DFT results

Er-for-Ni substitution at the NiSi/Si interface, NiSi(010) ∥ Si(001) (1.69×10¹⁴ cm⁻²) was studied in hybrid DFT (HSE06) (remark: another sort of site lies lower; a lone dopant may differ; an idealized interface; the same calculation in r2SCAN failed its lab check), where its solute energy relative to the main interface site (substituted for Ni, second atomic layer on the NiSi side) equals 0.00 eV, its ΔE vs. main interface site (Si site, 3rd atomic layer of NiSi) equals -0.60 eV and its ΔE (substituting for Ni in bulk NiSi, relative to the main interface site) equals 2.11 eV.
Within DFT (r2SCAN), Si(001)/WSi2(110) heterointerface with Al atoms occupying Si sites (1.12×10¹⁴ cm⁻²) (remark: an idealized interface; this method failed its lab check) is found to have an E(Si site, interior of Si) − E(main interface site) of 1.41 eV, a ΔE (substituting for Si in Si atomic layer 7, with respect to the main interfacial site) of 1.35 eV, an energy difference ΔE (substitutional site in the 3rd Si atomic plane minus main interfacial site) of 0.89 eV, a relative energy when substituting for Si in the first Si atomic layer (main interface site = 0) of 0.36 eV, a solute energy relative to the main interface site (substituted for Si, second atomic layer on the WSi2 side) of 0.00 eV and a ΔE (substituting for Si in bulk WSi2, relative to the main interface site) of 0.38 eV.
Pt/GaAs junction, Pt(001) on GaAs(001), with Mg_Ga at the interface (1.56×10¹⁴ cm⁻²) was studied in DFT (r2SCAN) (remark: an idealized interface; this method failed its lab check on Si and Ge), where its ΔE (substituting for Ga in bulk GaAs, relative to the main interface site) equals 0.57 eV, its energy at the Ga site in the seventh atomic layer of GaAs relative to the main interface site equals 0.44 eV, its ΔE vs. main interface site (Ga site, 3rd atomic layer of GaAs) equals 0.00 eV and its relative energy E_rel at the gallium site in the 1st atomic plane of GaAs (main interface site taken as zero) equals 0.24 eV.
Within DFT (r2SCAN), F interstitial at the Y3Si5(0001)/Si(111) interface (1.3×10¹⁴ cm⁻²) (remark: an idealized interface; this method failed its lab check) is found to have an energy change on moving from the main interface site to an interstitial site in the bulk of silicon of 3.50 eV, an interstitial site energy at the interface, referenced to the main interface site of 0.00 eV and an E(interstitial in Y3Si5 bulk) − E(main interface site) of 1.01 eV.